DFT results

Within r2SCAN+rVV10, NiPS (space group Pbcn) is found to have a mean Bader charge on nickel atoms of 0.38 e, a mean Bader charge on phosphorus atoms of 0.25 e and a mean Bader charge on sulfur atoms of -0.63 e.
the neodymium scandium silicide Nd$_{2}$ScSi$_{2}$ (space group P4/mbm) was studied in DFT (r2SCAN), where its unscreened intraband plasma energy equals 2.27 eV, its smallest principal Drude plasma energy ħω_p equals 2.14 eV, its position of the lowest plasmon resonance equals 14.22 eV, its solar energy absorption of an opaque layer equals 51 %, its visible transmittance T$_{vis}$ at a film thickness of 10 nm equals 28 % and its hyperbolic spectral bandwidth Δ(ħω) equals 0.00 eV.
Within r2SCAN+rVV10, the rubidium indium oxide RbInO$_{2}$ (space group I$\bar{4}$2d) is found to have a theoretical density of 5.14 g/cm3, a decomposition energy (negative if stable) of 84 meV/atom and an E$_{coh}$ of 4.02 eV per atom.
Within DFT (LDA), Na$_{2}$LiSbS$_{4}$ (space group I$\bar{4}$) (cell parameters taken from Na$_{2}$LiSbSe$_{4}$) is found to have a calculated bandgap of 1.90 eV.
$\mathrm{Sb_{Bi}}$ in LaNiBi intermetallic (space group P6$_{3}$/mmc) (substitution level 1/12) was studied in DFT (r2SCAN), where its density of states N(E) averaged over approximately E$_{F}$ ± 0.4 eV equals 0.482 states/eV per atom.
the tantalum iridium silicide TaIrSi (space group Pnma) was studied in r2SCAN+SOC (remark: The undoped crystal's own electrons and holes change the coefficient by 10 μV/K or more up to 10²¹ per cm³ at 300 K, up to 10²¹ at 600 K and up to 10²¹ at 900 K, and the second set's often at heavier doping and lower temperature too. Those values, of which some even have their sign reversed, hang on the overlap, and on giving electrons and holes the same relaxation time. HSE06 gives these bands no gap), where its conductivity-to-relaxation-time ratio (undoped, c direction, 300 K) equals 39 ×10¹⁸ per Ω m s, its conductivity-to-relaxation-time ratio (undoped, c direction, 600 K) equals 39 ×10¹⁸ per Ω m s and its conductivity-to-relaxation-time ratio (undoped, c direction, 900 K) equals 40 ×10¹⁸ per Ω m s.
Electrons in ytterbium magnesium hydride Yb$_{4}$Mg$_{3}$H$_{14}$ (space group P$\bar{6}$2m) was studied in r2SCAN+SOC (remark: The undoped crystal's own electrons and holes change the coefficient by 10 μV/K or more up to 10¹⁸ per cm³ at 300 K, up to 10²⁰ at 600 K and up to 10²⁰ at 900 K, and the second set's often at heavier doping and lower temperature too. Those values hang on the gap, and on giving electrons and holes the same relaxation time. r2SCAN usually makes a gap too narrow. HSE06 gives these bands a gap of 1.83 eV), where its absolute Seebeck coefficient S(T = 900 K) at doping level N = 1e+18 cm⁻³ equals -238 μV K⁻¹, its absolute Seebeck coefficient S(T = 900 K) at doping level N = 1e+19 cm⁻³ equals -237 μV K⁻¹, its absolute Seebeck coefficient S(T = 900 K) at doping level N = 1e+20 cm⁻³ equals -229 μV K⁻¹ and its absolute Seebeck coefficient S(T = 900 K) at doping level N = 1e+21 cm⁻³ equals -163 μV K⁻¹.
CdSnSiO$_{5}$ (space group C2/c) (8 GPa) was studied in DFT (r2SCAN), where its lowest zone-center optical phonon frequency (negative if imaginary) equals 21.38 cm^-1.
C$_{12}$H$_{8}$N$_{2}$O$_{4}$Se (space group C2/c) was studied in r2SCAN+rVV10, where its N 2p PDOS per atom integrated over occupied states equals 1.9, its occupied N 2p band center relative to the valence band maximum equals -8.40 eV, its Se 4p PDOS per atom integrated over occupied states equals 3.8 and its occupied Se 4p band center relative to the valence band maximum equals -2.49 eV.
Al$_{4}$GeSb$_{2}$Se (space group I$\bar{4}$2m) was studied in the study of doping limits (r2SCAN+rVV10, against HSE06's band edges), where its upper limit of the Fermi level under n-type doping, measured down from the CBM equals 0.49 eV and its p-type doping limit above the VBM equals 0.57 eV.
Within DFT (r2SCAN), the calcium cadmium neptunium oxide CaCd$_{2}$NpO$_{6}$ (space group R3) is found to have a Np local moment of 1.04 Bohr magnetons.
Within DFT (r2SCAN), ScFeZn$_{11}$ intermetallic (space group C2/m) is found to have a volume dependence of the magnetic moment, ∂ln m/∂ln V of 0.75 and a bulk modulus of elasticity of 98.6 GPa.
Cs$_{3}$K$_{2}$AgBi$_{2}$ intermetallic (space group R$\bar{3}$m) was studied in hybrid DFT (HSE06), where its calculated bandgap equals 1.11 eV.
Within DFT-PBEsol, La$_{2}$PdPtAu$_{2}$Al$_{4}$ (space group Amm2) is found to have a calculated bandgap of 0.00 eV.
TiSeS (space group R3m) was studied in r2SCAN+rVV10, where its shear modulus μ equals 17.9 GPa, its modulus of elasticity in tension equals 46.1 GPa, its Poisson's coefficient ν equals 0.29, its theoretical density equals 4.12 g/cm3, its bulk modulus of elasticity equals 29.8 GPa and its universal anisotropy index A^U equals 12.
Within DFT (r2SCAN), the rubidium potassium plutonium oxide Rb$_{2}$KPu$_{3}$O$_{12}$ (space group R$\bar{3}$m) is found to have a N$_{v}$ at 300 K of 1.4e+20 per cm³, a spacing between the uppermost valence band and the next one of like spin of 0.12 eV and an energy spacing ΔE between the α- and β-spin valence-band tops of 0.08 eV.
Within DFT (r2SCAN), the palladium iridium fluoride PdIrF$_{6}$ (space group R$\bar{3}$) (remark: without LO-TO splitting) is found to have a highest-frequency Γ mode without LO–TO splitting of 582 cm^-1.
Within r2SCAN+rVV10 with HSE06 band edges, P-3m1 Ag2F(01-11) on P-1 Te3SeO8(001) (remark: this method failed a lab check: a barrier's change between two metals on one substrate) is found to have an n-type barrier height of 1.20 eV and a p-type barrier height of 2.72 eV.
Within r2SCAN with HSE06 band edges, $\mathrm{B_{Si}}$ in titanite-type CaAlSiO$_{4}$F (growth conditions most conducive to defect formation) (remark: further charges may be stable) is found to have a formation energy at the VBM for charge state 0 of 2.71 eV and a formation energy at the VBM for charge state -1 of 4.43 eV.
Within PBE0-1/3, C$_{12}$H$_{10}$CuN$_{12}$ (space group P$\bar{1}$) is found to have a calculated bandgap of 5.70 eV.
$\mathrm{Ru_{i}}$ in GaAs (gallium arsenide) (growth conditions most conducive to defect formation) was studied in r2SCAN with HSE06 band edges, where its formation energy at the VBM for charge state +2 equals 2.60 eV, its formation energy at the VBM for charge state +1 equals 2.84 eV, its formation energy at the VBM for charge state -1 equals 5.13 eV and its formation energy at the VBM for charge state -2 equals 6.85 eV.
Within DFT (r2SCAN), Pr$_{3}$Si$_{2}$S$_{8}$I (space group C2/c) (remark: without LO-TO splitting) is found to have a highest-frequency Γ mode without LO–TO splitting of 571 cm^-1.
gadolinium uranium sulfide (Gd₂US₅) (space group Pnma) was studied in DFT (r2SCAN), where its S 3p PDOS per atom integrated over occupied states equals 4.6 and its occupied S 3p band center relative to the valence band maximum equals -3.32 eV.
Within r2SCAN+SOC, holes in KC$_{3}$O$_{3}$ (space group Fddd) (remark: The undoped crystal's own electrons and holes change the coefficient by 10 μV/K or more up to 10¹⁸ per cm³ at 900 K, and the second set's often at heavier doping and lower temperature too. Those values hang on the gap, and on giving electrons and holes the same relaxation time. r2SCAN usually makes a gap too narrow. HSE06 gives these bands a gap of 1.79 eV; The holes are so heavy that they may hop rather than move in bands, which the calculation assumes) is found to have a highest power factor normalised by the relaxation time at 300 K of 7.9 ×10¹⁰ W/(m K² s), a highest power factor normalised by the relaxation time at 600 K of 8.5 ×10¹⁰ W/(m K² s) and a highest power factor normalised by the relaxation time at 900 K of 8.4 ×10¹⁰ W/(m K² s).